Calculated properties

Q: What does r2SCAN+rVV10 give for C₂H₈NO₅P (space group P2₁/c)?
A: The phosphorus electric field gradient (Vzz) is 3.58 ×10²¹ V/m², the ηQ(P) is 0.50, the nitrogen electric field gradient (Vzz) is 0.46 ×10²¹ V/m², the ηQ(N) is 0.40, the N quadrupolar coupling constant CQ (absolute value) is 0.227 MHz and the maximum nitrogen nuclear quadrupole resonance (NQR) frequency is 0.193 MHz.

Q: What does DFT (r2SCAN) give for InZn₂AuLa (space group I-4m2)?
A: The lanthanum electric field gradient (Vzz) is 3.85 ×10²¹ V/m², the ηQ(La) is 0.00, the La quadrupolar coupling constant CQ (absolute value) is 19.2 MHz, the maximum lanthanum nuclear quadrupole resonance (NQR) frequency is 4.11 MHz and the zinc electric field gradient (Vzz) is 0.67 ×10²¹ V/m².